ScGaN2 (Pna21) by PET-OMAD-S (machine-learned potential) -> unit cell volume (16 atoms) 202.2 Å³
TaTiSi2 (Pmm2) by MACE-MPA-0 (machine-learned potential) -> unit cell volume 60.67 Å³, number of atoms in the cell 4, volume per atom 15.17 Å³
VPbF7 (Pm) by r2SCAN+U -> unit cell volume (Z = 1) 123.3 Å³
V3BC (Cmcm) by r²SCAN -> cell volume (20 atoms) 201.0 Å³
low cristobalite (silica) by non-SCC DFTB (tight binding) -> unit cell volume 162.3 Å³, number of atoms in the cell 12
GaTaAs (P4/nmm) by DFT-LDA -> cell volume V 97.55 Å³, number of formula units Z 2
Hf2SeS3 (P-3m1) by r2SCAN+D3(BJ) -> volume of the unit cell 277.7 Å³, number of formula units Z 2, volume per atom 23.14 Å³
WTiN2 (P-6m2) by GGA-PBE -> unit cell volume (Z = 1) 40.09 Å³
ReTi7Pb8O24 (Pm-3m) by HSE -> unit cell volume 486.0 Å³, number of formula units Z 1
iron oxyfluoride (Ama2) by r2SCAN+U -> unit cell volume (24 atoms) 265.7 Å³
ScSF (Pnma) by HSE -> cell volume (Z = 4) 194.5 Å³
delafossite palladium cobaltate by r²SCAN -> cell volume V (hexagonal axes) 122.8 Å³, number of formula units Z 3
Sn3PtGd (Pm-3m) by PBE+U -> cell volume V (Z = 3) 359.1 Å³
Au2Ca2AsP (Cm) by r2SCAN+SOC -> conventional cell volume 261.0 Å³, number of formula units Z 2
PdLaSb (P6_3mc) by r²SCAN -> volume of the conventional unit cell 153.0 Å³, number of atoms in the cell 6
magnesium cyanamide (P6_3/mmc) by r²SCAN -> cell volume (8 atoms) 86.84 Å³
rubidium tetrachloroaurate (C2/c) by r2SCAN+rVV10 -> unit cell volume 675.4 Å³, number of atoms in the cell 24
InMg2AgS4 (Cm) by r²SCAN -> unit cell volume (16 atoms) 378.1 Å³, volume per atom 23.63 Å³
1T-tin diselenide (P-3m1) by DFT-LDA -> cell volume V 73.98 Å³, number of formula units Z 1
RhSiSe (Pbca) by r2SCAN+rVV10 -> cell volume V 403.7 Å³, number of formula units Z 8
GaAl2N3 (Cc) by SevenNet-0 (machine-learned potential) -> cell volume V 264.0 Å³, number of atoms in the cell 24
Hf4S (P2/c) by GGA-PBEsol -> cell volume V (10 atoms) 206.3 Å³, volume per atom 20.63 Å³
Bi2Sb2As3Br3 (Cm) by PBE+D3(BJ) -> unit-cell volume (20 atoms) 564.8 Å³, volume per atom 28.24 Å³
Cs2K2OAt2 (I4/mmm) by PET-MAD-S 1.6+D3(BJ) (machine-learned potential) -> volume of the conventional unit cell 596.1 Å³, number of atoms in the cell 14
LuScB2O6 (P-31c) by GGA-PBE -> cell volume 218.8 Å³, number of atoms in the cell 20, volume per atom 10.94 Å³
Sr8AgBi5 (I-4) by r2SCAN+rVV10 -> volume of the conventional unit cell (Z = 2) 1026 Å³, volume per atom 36.64 Å³
WMo3Se8 (P-6m2) by r2SCAN+D3(BJ) -> conventional cell volume 245.8 Å³, number of formula units Z 1
Fe3Cu4K4S8 (I222) by r²SCAN -> conventional cell volume (38 atoms) 771.4 Å³
Ga2PAs (Cm) by r²SCAN -> unit cell volume 343.2 Å³, number of formula units Z 4
ordered AlP0.8Sb0.2 (Imm2) by PET-OMAD-S (machine-learned potential) -> volume of the unit cell 437.7 Å³, number of atoms in the cell 20
NbBiSn2O6 (P4/mmm) by MACE-MPA-0 (machine-learned potential) -> unit cell volume 154.5 Å³, number of atoms in the cell 10
GaInCaO4 (Pnma) by HSE -> unit-cell volume (Z = 4) 320.6 Å³